First-principles data

NbOBr2 [C2], at 300 K by r2SCAN+rVV10 => frequency below which heat is carried (50%) 58 cm-1, frequency below which heat is carried (90%) 546 cm-1